Computed values

triclinic CdBi6S8I4 in #2; r²SCAN+rVV10; Bi 6s electron count per atom (filled states): 1.9; barycentre of the filled part of the Bi 6s band referenced to the valence band edge Ev: -9.79 eV; Bi 6p electron count per atom (filled states): 2.2; Cd 4d electron count per atom (filled states): 10; barycentre of the filled part of the Cd 4d band referenced to the valence band edge Ev: -7.52 eV; S 3p electron count per atom (filled states): 4.7
orthorhombic Y4LaS5 in #71; r2SCAN; fraction of daylight transmitted by a 10-nm-thick film: 76 %; hyperbolic window width: 0.00 eV; average interband contribution to Im(ε) in the 800–2500 nm range: 3.5
Co6ZnIn5 in Cmmm; r2SCAN; Co 3d electron count per atom (filled states): 8.0; cobalt 3d band centre (filled states only, Fermi level at zero): -1.95 eV; Zn 3d electron count per atom (filled states): 10; zinc 3d band centre (filled states only, Fermi level at zero): -7.34 eV; In 5s electron count per atom (filled states): 1.1; indium 5s band centre (filled states only, Fermi level at zero): -6.76 eV
monoclinic RhCoHf2As2 in #6; r2SCAN; electron effective mass for density of states calculations: 2.8 mₑ; effective density of states at the conduction band edge at 300 K: 1.2e+20 per cm³; energy separation between the two lowest conduction bands: 0.05 eV; hole effective mass: 0.66 mₑ; hole density-of-states effective mass: 1.0 mₑ; VB effective density of states at 300 K: 2.5e+19 per cm³
CrVO5 in Pnma; r²SCAN+U shifted to the HSE06 gap; computed absorption onset relative to the band gap: 0.05 eV; lowest photon energy with direct absorption coefficient α_dir ≥ 10 μm⁻¹: 2.57 eV; direct absorption coefficient at 589 nm: 0.00 per μm; theoretical maximum power conversion efficiency of a 0.5 μm thick solar cell from direct absorption: 14.7 %
tetragonal MgSr4Ba4 in #87; r2SCAN; cohesive energy of the solid: 1.87 eV atom⁻¹; crystallographic density Dx: 2.99 g/cm^3
monoclinic Ru2PbLiO8 in #12; r2SCAN; DOS(EF): 0.21 per eV per atom
Sc2HfRh in Cmcm; r2SCAN; resistivity × MFP, worst axis: 43.6 ×10⁻¹⁶ Ω m²
orthorhombic Bi2GaY5 in #55; r²SCAN+rVV10; computed energy band gap: 0.00 eV
ZnGa2S4(100) deposited on HfO2(010) [Pbca]; r²SCAN+rVV10 with HSE06 band edges; ΔEv (ZnGa2S4 relative to HfO2): 2.67 eV; ΔEc (ZnGa2S4 relative to HfO2): 0.23 eV
Y5ScAu6 in Immm; r2SCAN; elastic shear modulus: 30.1 GPa; Young's modulus (Y): 81.8 GPa; Poisson's ratio σ: 0.36; crystallographic density Dx: 10.3 g/cm^3; hydrostatic bulk modulus: 96.3 GPa; universal elastic anisotropy index: 0.00
cubic MgPd2Zr in #225; HSE06; softest optical mode frequency at q = 0 (negative if unstable): 83.78 cm-1
monoclinic SnRb3S3 in #12; r²SCAN+rVV10; hull distance: 8 meV/atom; cohesive energy of the solid: 3.39 eV atom⁻¹; crystallographic density Dx: 3.39 g/cm^3; formation energy per atom including spin-orbit coupling: -1.215 eV atom⁻¹
orthorhombic CdMgPbO4 in #74; r2SCAN; hull distance: 2 meV/atom; cohesive energy of the solid: 4.07 eV atom⁻¹; crystallographic density Dx: 7.20 g/cm^3; formation energy per atom including spin-orbit coupling: -1.615 eV atom⁻¹
triclinic calcium pyrovanadate in #2, at T = 300 K; r2SCAN; lattice component of thermal conductivity (κl): 2.5 W/mK; kL (no isotope scattering): 2.5 W/mK; lattice thermal conductivity of a polycrystal with 100 nm grains: 2.1 W/mK; phonon thermal diffusivity: 1.0 mm²/s; CV: 2.34 MJ/(m³ K); anharmonic phonon linewidth as a percentage of phonon frequency (weighted by heat capacity): 3.4
RbK2LaCl6 in R3; r²SCAN+rVV10; electric field gradient Vzz at Rb: 1.99 ×10²¹ V/m²; asymmetry parameter of the electric field gradient at Rb: 0.00; abs(CQ) for Rb: 6.41 MHz; Rb NQR frequency ν_NQR (highest line): 3.20 MHz; electric field gradient Vzz at La: 1.32 ×10²¹ V/m²; asymmetry parameter of the electric field gradient at La: 0.00
HfS2 monolayer/NiSi2(110); r²SCAN+rVV10; rigid work of separation: 0.344 J/m2; interfacial spacing: 3.141 Å; work function Φ of the contact: 4.958 eV; vacuum level shift on adding the 2D layer: 0.247 eV
tetragonal Ga4GeSb2Te in #121; HSE06; computed smallest direct gap: 0.90 eV; computed Eg (with SOC): 0.68 eV
tetragonal TaCa2Si6N11(001) surface in #100; r2SCAN (remark: may be polar); specific surface energy: 2.00 J/m2
rhombohedral NpK2I6 in #148; r²SCAN+rVV10; conduction-band effective mass: 9.80 mₑ
monoclinic AlPdTe4 in #12; optB88-vdW; V/N: 26.5 A^3/atom
orthorhombic AlRaH5 in #33; r2SCAN; mean Bader atomic volume of radium: 29.3 Å³; mean Bader atomic volume of aluminum: 4.6 Å³; mean Bader atomic volume of hydrogen: 10.8 Å³
Ba6Pt2Br3Cl in C2/m; r²SCAN+rVV10; N(EF) with SOC: 0.42 per eV per atom
trigonal CsYS2O8 in #147; r2SCAN; hole eff. mass (ab plane): 10 mₑ; effective mass of holes in the c direction: 13 mₑ